Computed values

CdCu3O4 (P3m1); revPBE (remark: another spin order may be lower); magnetic moment: 1.40 μB per formula unit
NbCo2Ga (I4/mmm); DFT-PBEsol (remark: another spin order may be lower); magnetic moment: 2.00 μB per formula unit